AlY$_{2}$CaO [#123] was studied in r2SCAN meta-GGA, where its phonon-limited resistivity at 300 K equals 28.6 μΩ cm.
KHg2-type Al$_{2}$Sr was studied in r2SCAN meta-GGA, where its phonon-limited resistivity at 300 K equals 28.0 μΩ cm.
Within DFT (PBEsol), CuSbTe [#31] (lattice fixed to that of NiSbTe) is found to have a phonon-limited resistivity at 300 K of 30.8 μΩ cm.
ordered Hf$_{0.25}$Ti$_{0.75}$C [#221] was studied in DFT (PBEsol), where its phonon-limited resistivity at 300 K equals 15.5 μΩ cm.
Al$_{5}$Ag$_{2}$Sr [#71] was studied in r2SCAN meta-GGA, where its phonon-limited resistivity at 300 K equals 13.0 μΩ cm.
Rb2Au3 [Immm] was studied in PBEsol + spin-orbit coupling, where its phonon-limited resistivity at 300 K equals 17.0 μΩ cm.
Within r2SCAN meta-GGA, Ga$_{2}$NiMg [#63] is found to have a phonon-limited resistivity at 300 K of 11.0 μΩ cm.
Within r2SCAN meta-GGA, Al$_{8}$YSr$_{3}$ [#156] is found to have a phonon-limited resistivity at 300 K of 30.7 μΩ cm.
When Zr2Si (I4/mcm) is measured, the resistivity is 49.4 μΩ cm (tetragonal). Zr$_{2}$Si [#140] was studied in DFT (PBEsol), where its phonon-limited resistivity at 300 K equals 19.5 μΩ cm.
IrLi$_{2}$Si$_{3}$ [#194] was studied in PBEsol + spin-orbit coupling, where its phonon-limited resistivity at 300 K equals 35.0 μΩ cm.
RhMo$_{2}$V$_{3}$ [#123] was studied in DFT (PBEsol), where its phonon-limited resistivity at 300 K equals 31.5 μΩ cm.
Within PBEsol + spin-orbit coupling, BaTaS3 [P63/mmc] is found to have a phonon-limited resistivity at 300 K of 110.0 μΩ cm.
Within r2SCAN meta-GGA, Th5As4Se [Immm] is found to have a phonon-limited resistivity at 300 K of 19.2 μΩ cm.
IrY [#194] was studied in DFT (PBEsol), where its phonon-limited resistivity at 300 K equals 47.6 μΩ cm.
ordered In$_{0.25}$Ga$_{0.75}$Y [#123] was studied in DFT (PBEsol), where its phonon-limited resistivity at 300 K equals 25.1 μΩ cm.
Within DFT (PBEsol), Zn$_{2}$Pt$_{2}$Si [#164] (lattice fixed to that of Pt$_{2}$Zn$_{2}$Ge) is found to have a phonon-limited resistivity at 300 K of 13.9 μΩ cm.
AlCu$_{3}$Y$_{2}$ [#8] was studied in DFT (PBEsol), where its phonon-limited resistivity at 300 K equals 49.0 μΩ cm.
Ru$_{2}$SrGeAs [#107] was studied in DFT (PBEsol), where its phonon-limited resistivity at 300 K equals 21.5 μΩ cm.
Nb$_{2}$CP MAX phase was studied in r2SCAN meta-GGA, where its phonon-limited resistivity at 300 K equals 18.0 μΩ cm.
Within r2SCAN meta-GGA, La6YCd [R32] is found to have a phonon-limited resistivity at 300 K of 294.8 μΩ cm.
Within DFT (PBEsol), PuSi$_{2}$ [#191] is found to have a phonon-limited resistivity at 300 K of 49.0 μΩ cm.
RhGe$_{4}$ [#152] was studied in r2SCAN meta-GGA, where its phonon-limited resistivity at 300 K equals 120.0 μΩ cm.
Within DFT (PBEsol), Ga$_{5}$MoSc$_{2}$ [#107] is found to have a phonon-limited resistivity at 300 K of 68.6 μΩ cm.
TiW3 [Fm-3m] was studied in r2SCAN meta-GGA, where its phonon-limited resistivity at 300 K equals 7.6 μΩ cm.